Simulation summary

GW (G₀W₀@r²SCAN) predicts that cubic K₄CaU₃O₁₂ (Im-3m, No. 229) has a quasiparticle renormalization factor Z at the VBM of 0.74 and a quasiparticle weight at the conduction band minimum of 0.69.